Computed values

- Ta2Ru4ZnSn (R-3m, #166): HSE06, harmonic, at constant volume harmonic vibrational specific heat Cv at T = 298 K calculated with HSE06 186.4 J/(mol K)
- Fe2IrPt9 (P4/mmm, #123): DFT-r2SCAN hull distance 56 meV per atom, cohesive energy per atom 5.79 eV/atom, DOS at EF 0.91 per eV per atom, bare electronic specific heat coefficient γ 25.7 mJ/(mol K²), mass density 19.29 g/cm³, formation energy with SOC -0.152 eV/atom
- AgCu2PdCl6 (P-1, #2): r²SCAN+U+rVV10 hull distance 38 meV per atom, DOS at EF 0.25 per eV per atom, bare electronic specific heat coefficient γ 5.8 mJ/(mol K²), mass density 4.46 g/cm³
- sudburyite (palladium monoantimonide) (PdSb): a learned potential, harmonic, on a structure that the potential relaxed and DFT didn't first phononic band gap edge ratio from a machine-learned interatomic potential (upper/lower, 1 when there is no gap) 1, zero-point vibrational energy (ZPVE) from a machine-learning interatomic potential 22.8 meV per atom, vibrational entropy at 298 K from a machine-learning potential 81.6 J/(mol K)
- beta-chromium heminitride (Cr2N), at 8 GPa: PBEsol+DMFT Sommerfeld constant 11.790 mJ/(mol K²)
- khatyrkite (copper dialuminide) (CuAl2): r²SCAN+rVV10, harmonic, at constant volume r²SCAN-calculated harmonic lattice heat capacity Cv at 298 K 68.1 J/(mol K) [experimental value: heat capacity = 73.56 J/(mol K) (290 to 373 K, mean over 17-100 C)]
- SrNiAl2 (Cmcm, #63): PBEsol+DMFT Sommerfeld constant 4.756 mJ/(mol K²)
- ZrSnO4 (I41md, #109): PET-OMAD-S (machine-learned potential) mean linear thermal expansivity at 300 K 3.533 ppm/K, mean Gruneisen parameter ⟨γ⟩ (300 K) 0.775, heat capacity at 300 K under constant pressure 116.34 J/(mol K), S(298.15 K) 115.98 J/(mol K)
- Y4SiTe3 (P2/c, #13): r²SCAN+rVV10 hull distance 1 meV per atom, cohesive energy per atom 5.21 eV/atom, DOS at EF 0.36 per eV per atom, bare electronic specific heat coefficient γ 6.80 mJ/(mol K²), mass density 5.64 g/cm³, formation energy with SOC -1.491 eV/atom
- ScAlTiO5 (P21/c): PET-MAD, harmonic, on a structure that the potential relaxed and DFT didn't first phononic band gap edge ratio from a machine-learned interatomic potential (upper/lower, 1 when there is no gap) 1, zero-point vibrational energy (ZPVE) from a machine-learning interatomic potential 76.4 meV per atom, vibrational entropy at 298 K from a machine-learning potential 120.8 J/(mol K)
- Zr2BN (Cmcm, #63): r²SCAN, harmonic edge wavenumber ratio ν_high/ν_low for the first gap in the r2SCAN lattice vibration spectrum (1 in the absence of a gap) 1.54, r2SCAN zero-point vibrational energy 66.2 meV per atom, S_vib(298 K, r2SCAN) 73.2 J/(mol K)
- Hf2Co5ZnB2 (P4/mbm): DFT-r2SCAN hull distance 0.0 meV per atom, cohesive energy per atom 5.47 eV/atom, DOS at EF 0.22 per eV per atom, bare electronic specific heat coefficient γ 5.2 mJ/(mol K²), mass density 10.89 g/cm³, formation energy with SOC -0.449 eV/atom
- Y2CoNiAl4 (Amm2, #38): DFT-r2SCAN hull distance 6 meV per atom, cohesive energy per atom 4.59 eV/atom, DOS at EF 0.61 per eV per atom, bare electronic specific heat coefficient γ 11.44 mJ/(mol K²), mass density 4.73 g/cm³
- ZrAu2Zn8 (Immm): DFT-r2SCAN hull distance 75 meV per atom, cohesive energy per atom 2.38 eV/atom, DOS at EF 0.26 per eV per atom, bare electronic specific heat coefficient γ 6.8 mJ/(mol K²), mass density 9.45 g/cm³, formation energy with SOC -0.179 eV/atom
- SrPt2Si (P6222): DFT-r2SCAN hull distance 0.0 meV per atom, cohesive energy per atom 5.51 eV/atom, DOS at EF 0.35 per eV per atom, bare electronic specific heat coefficient γ 3.32 mJ/(mol K²), mass density 10.36 g/cm³, formation energy with SOC -1.026 eV/atom
- Th6Mg23 (Fm-3m, #225): DFT-r2SCAN phonon entropy at 50 K 125 J/(mol K), phonon entropy at 100 K 351 J/(mol K), phonon entropy at 200 K 734 J/(mol K), phonon entropy at 298 K 995 J/(mol K), phonon entropy at 600 K 1485 J/(mol K), phonon entropy at 1000 K 1850 J/(mol K)